{"formula": "Sr3Fe3NbSi2O14", "sg": "P321", "xc": "r2SCAN+U", "magnetisation [T]": 0.19}